{"compound": "Mg5CuIn", "space_group": "P4/mmm", "method": "MACE-MPA-0 (machine-learned potential)", "bulk modulus B [GPa]": 40}